{"compound": "MgCoF4", "space_group": "I4_1md, #109", "method": "r2SCAN+U shifted to the HSE06 gap", "static refractive index n(0)": 1.46, "high-frequency dielectric constant ε∞": 2.13, "refractive index at 589 nm": 1.47, "optical birefringence (λ → ∞)": 0.018, "optical birefringence at 589 nm": 0.018, "constringence": 87}
{"compound": "Y3Ga5SiO14", "space_group": "P3, #143", "method": "r2SCAN shifted to the HSE06 gap", "static refractive index n(0)": 1.84, "high-frequency dielectric constant ε∞": 3.38, "refractive index at 589 nm": 1.86, "optical birefringence (λ → ∞)": 0.025, "optical birefringence at 589 nm": 0.026, "constringence": 51}
{"compound": "MgV4O10", "space_group": "P-1", "method": "r2SCAN+U shifted to the HSE06 gap", "static refractive index n(0)": 2.03, "high-frequency dielectric constant ε∞": 4.12, "refractive index at 589 nm": 2.11, "optical birefringence (λ → ∞)": 0.191, "optical birefringence at 589 nm": 0.235, "constringence": 16}